DFT results

Sr2PtCoSi2 (P-4m2, no. 115) by r2SCAN+rVV10 => volume of the unit cell (Z = 1) 140.3 Å³, volume per atom 23.38 Å³
LiMg6RhBe8Si16P32 (P1, no. 1) by r²SCAN => cell volume V (Z = 1) 1185 Å³
Cu4AlGa3O8 (P-3m1, no. 164) by SevenNet-l3i5 (machine-learned potential) => volume of the unit cell 176.8 Å³, number of atoms in the cell 16
MgHfNiRh (F-43m) by r²SCAN => unit cell volume 245.9 Å³, number of atoms in the cell 16
SrAg6Si2 (P4/mmm, no. 123) by r²SCAN => volume of the unit cell 170.8 Å³, number of atoms in the cell 9
Cd2ZnTe2Se (Imm2, no. 44) by r²SCAN => cell volume 367.8 Å³, number of atoms in the cell 12, volume per atom 30.65 Å³
Ti6InGa (Pm-3, no. 200) by PBEsol => cell volume 132.2 Å³, number of formula units Z 1
CsCu4P3 (R-3m, no. 166) by MACE-MPA-0 (machine-learned potential) => unit-cell volume (hexagonal axes) 460.5 Å³, number of atoms in the cell 24
HZO (P2_12_12_1, no. 19) by r²SCAN => unit cell volume (24 atoms) 280.3 Å³, volume per atom 11.68 Å³
Sn4Se5 (I4/m, no. 87) by PBEsol => conventional cell volume 478.8 Å³, number of atoms in the cell 18
FeAlPb (I4mm, no. 107) by PBEsol (remark: doubtful: two programs disagree under PBEsol) => cell volume 103.7 Å³, number of atoms in the cell 6
RbYSTe (R3m, no. 160) by HSE06 => cell volume (hexagonal axes) 383.7 Å³, number of atoms in the cell 12
InGa2N3 (P3m1, no. 156) by GFN1-xTB (tight binding) => volume of the conventional unit cell 85.37 Å³, number of formula units Z 1
Ba2MgF6 (P-3m1, no. 164) by PBEsol => volume of the unit cell (9 atoms) 126.3 Å³
VAg3Cu2 (P4/mmm, no. 123) by HISS+SOC (remark: not the ground state; doubtful) => cell volume V 91.52 Å³, number of atoms in the cell 6
NiAs-type magnesium sulfide by HSE06+D3 => unit cell volume 67.16 Å³, number of atoms in the cell 4
Zr3GaN (Cmcm, no. 63) by r2SCAN+rVV10 => cell volume 340.4 Å³, number of atoms in the cell 20
stannite Cu2HgSiTe4 by r2SCAN+rVV10 => cell volume V (16 atoms) 440.6 Å³
copper(I) iodide (P6_3/mmc, no. 194) by vdW-DF3-opt2 => cell volume 227.1 Å³, number of formula units Z 4
Sc5GaN6 (P2/m, no. 10) by PET-MAD-S 1.6 (machine-learned potential) => unit-cell volume 132.0 Å³, number of formula units Z 1
Ga9As8N (P1, no. 1) by r²SCAN => conventional cell volume (54 atoms) 1142 Å³
yttrium sulfide (C2/m, no. 12) by PET-OMat-S (machine-learned potential) => unit-cell volume 519.7 Å³, number of formula units Z 4
Mg5Rh8As3 (Pm-3m) by r²SCAN => unit cell volume (16 atoms) 227.4 Å³
TlMgAlCl6 (P312, no. 149) by HSE06 => unit-cell volume 251.5 Å³, number of atoms in the cell 9